Simulation summary

When WTaMnO6 (P4_2nm, No. 102) is calculated with r2SCAN+U, the m_e* (DOS) is 5.7 mₑ, the electron effective density of states (Nc) at 300 K is 3.4e+20 per cm³, the energy offset of the next same-spin conduction band is 0.00 eV, the hole effective mass m_p* is 2.4 mₑ, the valence-band density-of-states effective mass is 6.8 mₑ and the N_v at 300 K is 4.5e+20 per cm³.
When orthorhombic calcium fluoride is calculated with r2SCAN, the elastic stiffness constant C11 is 153 GPa, the elastic stiffness constant C12 is 50.2 GPa, the elastic stiffness constant C13 is 59.8 GPa, the elastic stiffness constant C22 is 129 GPa, the elastic stiffness constant C23 is 56.0 GPa and the elastic stiffness constant C33 is 160 GPa.
We ran rVV10 on C8H14O6Te2 (P-1, No. 2) and found that its cell volume per atom is 10 Å^3/atom.
When LaHfPd6 (P4/mmm) is calculated with r2SCAN, the cell volume per atom is 17 Å^3/atom.
We ran r2SCAN+U+rVV10 on Co2AgCsCl6 (C2/c, No. 15) and found that its Curie-Weiss temperature θ_CW is -62 K.
When Ba3SrSn4O12 (Pmmm) is calculated with r2SCAN, the static dielectric constant ε_0 is 23.
When the Ni_{Mg} defect in karrooite (magnesium dititanate) (Cmcm, No. 63) (in the growth that favours it most) is calculated with r2SCAN with HSE06 band edges, the formation energy at the VBM for charge state +3 is -2.82 eV, the formation energy at the VBM for charge state +2 is -2.38 eV, the formation energy at the VBM for charge state +1 is -1.37 eV and the formation energy at the VBM for charge state -2 is 9.34 eV.
When C14H16 (P-1, No. 2) is calculated with r2SCAN + SOC, the spin splitting of the valence band is 0.00 meV, the α (VB spin splitting) is 0.00 eV Å, the conduction-band spin splitting is 0.00 meV and the spin-splitting coefficient α_CB is 0.00 eV Å.
We ran r2SCAN on InAgHf (Cmcm, No. 63) and found that its unscreened plasma frequency is 3.83 eV, its square root of the mean-square Fermi velocity is 5.51 ×10⁵ m/s, its ρ·λ is 19.5 ×10⁻¹⁶ Ω m², its minimum plasma frequency is 2.66 eV, its largest principal plasma frequency is 4.76 eV and its ρ × λ (best axis) is 13.3 ×10⁻¹⁶ Ω m².
We ran PET-MAD-S 1.6 (machine-learned potential) on BaCaAu2Bi2 (P-3m1) and found that its shear modulus (VRH average) is 23.28 GPa, its polycrystalline Young's modulus (Hill) is 59.90 GPa, its c11 is 104.2 GPa, its c12 is 49.95 GPa, its c13 is 24.92 GPa and its c33 is 51.59 GPa.
When HfVSi (I4/mmm) is calculated with r2SCAN, the magnitude of e²qQ/h at the V site is 1.43 MHz, the frequency of the uppermost V NQR line is 0.297 MHz, the electric field gradient (EFG) V_zz at silicon nuclei is -0.11 ×10²¹ V/m² and the (V_xx − V_yy)/V_zz at the Si site is 0.00.
When Mo3W5Ta (P-1, No. 2) is calculated with r2SCAN, the cell volume per atom is 16 Å^3/atom.
When gamma''-Ni3Nb (101) (I4/mmm, No. 139) (half a plane of Ni termination above Ni and Nb) is calculated with r2SCAN, the out-of-plane displacement of outer nickel atoms (positive away from the slab centre) is -0.16 angstrom.
When InPb2NaCl6 (R3, No. 146) is calculated with r2SCAN shifted to the HSE06 gap + SOC, the refractive index at 589 nm (E ⊥ c) is 2.15 and the refractive index for 589 nm light polarised parallel to the c-axis is 2.17.
We ran r2SCAN on AlF3 (aluminum fluoride) (Cmmm, No. 65) and found that its electron effective mass is 0.59 mₑ.
We ran HSE06 on Ni5Os (Cmmm, No. 65) and found that its lowest q = 0 optical phonon frequency ν_opt (minus sign if imaginary) is 137.9 cm^-1.
When the (10-10) surface of CsBr (cesium bromide) (P6_3/mmc, No. 194) (12.9 Å film) is calculated with HSE12, the calculated direct gap E_g,dir is 5.113 eV. Experimentally, bulk CsBr (CsCl type, Pm-3m) has a band gap of 7.3 eV (mostly low-temperature values).
We ran r2SCAN+rVV10 with HSE06 band edges on Br on S's site in CsDyS4 (P4/nbm) and found that its emission bandwidth at 300 K for electron capture by a center of charge 0 is 0.36 eV.
We ran PET-OMat-S (machine-learned potential) on ScRbTe2 (R-3m, No. 166) and found that its bulk modulus B is 29 GPa.
We ran r2SCAN on AgFeO3 (R-3) and found that its average spin moment per Fe atom including induced moments is 2.99 Bohr magnetons.
When La2InGaC2O2 (P3m1) is calculated with PBEsol, the ρ_calc is 6.607 g cm⁻³, the mean nearest-neighbour (NN) spacing is 2.179 angstrom, the a-axis lattice constant is 3.736 angstrom, the length of lattice vector c is 10.78 angstrom and the ⟨d⟩ from the La site to its 6 NNs is 2.542 angstrom.
We ran LDA on In3N (Imm2, No. 44) and found that its shear modulus is 19 GPa and its Young's modulus is 50 GPa.
We ran r2SCAN+rVV10 on BeMgTe2 (Pmn2_1, No. 31) and found that its avg. Bader charge (Mg) is 1.60 e, its avg. Bader charge (Be) is 1.55 e and its avg. Bader charge (Te) is -1.57 e.
We ran r2SCAN on MoAl6Cd4O16 (I-43m, No. 217) and found that its formation energy is -2.5 eV/atom.
We ran r2SCAN+U on ReFeAcSrO6 (P4/mmm, No. 123) and found that its highest magnetic moment on any atom is 3.83 Bohr magnetons, its magnetic polarization J is 0.00 T and its energetic preference for ferromagnetism over the lowest-lying alternative ordering is -337 meV per magnetic atom.
We ran r2SCAN on Tb2PBr2 (P-3m1, No. 164) and found that its cell volume per atom is 28 Å^3/atom.
When Li4Br3Cl (Pmn2_1, No. 31) is calculated with r2SCAN + SOC, the spin splitting of the valence band is 0.00 meV and the conduction-band spin splitting is 0.00 meV.
We ran r2SCAN on CrVB2 (Amm2, No. 38) and found that its Fermi-level DOS projected onto V 3d orbitals (per eV per V atom) is 0.94, its Fermi-level DOS projected onto Cr 3d orbitals (per eV per Cr atom) is 1.05 and its Fermi-level DOS projected onto B 2p orbitals (per eV per B atom) is 0.085.
We ran r2SCAN on CdAs2O6 (cadmium metaarsenate) (P-31m, No. 162) (at 600 K) and found that its lattice component of thermal conductivity (κ_l) is 5.9 W m-1 K-1, its lattice thermal conductivity κ_pure of isotopically pure material is 5.9 W m-1 K-1, its lattice thermal conductivity including grain-boundary scattering (100 nm grains) is 4.9 W m-1 K-1, its phononic thermal diffusivity is 1.7 mm²/s, its ρc_v is 3.37 MJ/(m³ K) and its heat-capacity-weighted anharmonic linewidth-to-frequency ratio in percent is 2.1.
We ran r2SCAN+rVV10 shifted to the HSE06 gap on RbYBe2Br8 (R-3) and found that its direct optical absorption onset E_onset at 1 μm⁻¹ is 4.38 eV, its calculated absorption edge offset above E_g is 0.06 eV, its direct optical absorption onset E_onset at 10 μm⁻¹ is 5.10 eV, its coefficient of direct absorption for 589 nm light is 0.00 per μm and its limiting efficiency of a 0.5-micrometre-thick solar cell based on the direct absorption spectrum is 0.0 %.
We ran Boltzmann equation in r2SCAN+rVV10 on GaMgAgSe3 (Cm, No. 8) and found that its ratio of coherence conductivity κ_c to total lattice thermal conductivity κ_L at 300 K (BTE with the r2SCAN functional) is 6.51 %, its lattice thermal conductivity anisotropy ratio κ_max/κ_min at 300 K (BTE, r2SCAN) is 1.84, its smallest principal value of the lattice thermal conductivity tensor at 300 K from the Boltzmann transport equation with r²SCAN is 1.12 W m-1 K-1, its mean phonon Γ/ω at 300 K (r2SCAN BTE) is 3.56 % and its average lattice thermal conductivity at 300 K from the Boltzmann transport equation with r2SCAN is 1.50 W m-1 K-1.
When interstitial C in amorphous SiO2 (mean over sites) is calculated with HSE06 (remark: this method missed its lab check; a learned potential made the glass; HSE06 spreads holes too much in silica), the E_vert(0→-1) referenced to the valence band maximum is 7.53 eV, the vertical charge transition level below the CBM, charge 0 to -1 is -0.04 eV, the E_vert(-1→0) referenced to the valence band maximum is 3.99 eV, the vertical charge transition level below the CBM, charge -1 to 0 is 3.50 eV, the E_vert(-2→-1) referenced to the valence band maximum is 5.35 eV and the vertical charge transition level below the CBM, charge -2 to -1 is 2.14 eV.